DFT results

| compound | space group | system | functional | remark | surface energy [J/m²] |
|---|---|---|---|---|---|
| (0001) Au<sub>4</sub>NaK<sub>2</sub> surface | No. 166 | - | r²SCAN+rVV10 | - | 0.09 |
| Au4WO5 | I-4 | (101) surface | r²SCAN+U | may be polar | 0.44 |
| Zr5Al3C | P63/mcm | (10-10) surface, ending in Al over Zr | r2SCAN meta-GGA | - | 1.71 |
| (11-26) CdGeS<sub>2</sub> surface | No. 166 | - | r²SCAN+rVV10 | may be polar | 0.75 |
| (100) MgCs<sub>2</sub>Cl<sub>4</sub> surface | No. 62 | top layer Cs, then 2 Cl, Cl, Mg and Cs | r²SCAN+rVV10 | - | 0.29 |
| LuPdGa2 | Cmcm | (041) surface | r²SCAN+rVV10 | - | 1.67 |
| (102) Ru<sub>3</sub>Si surface | No. 123 | - | r2SCAN meta-GGA | - | 2.23 |
| (102) Hg<sub>2</sub>AcO surface | No. 129 | - | r2SCAN meta-GGA | - | 0.56 |
| (11-20) CuErGe surface | No. 186 | 4.2 Å film | SevenNet-l3i5 (machine-learned potential) | doubtful | 1.40 |
| (001) Pd<sub>3</sub>K<sub>2</sub>Te<sub>4</sub> surface | No. 69 | 6.7 Å film | MACE-MPA-0 (machine-learned potential) | - | 0.06 |
| Zr2N2Se | P63/mmc | (10-11) surface, 9.2 Å film | r2SCAN meta-GGA | - | 1.71 |
| (010) cobalt phosphosulphide surface | No. 14 | 13.4 Å film | DFT (PBEsol) | - | 1.72 |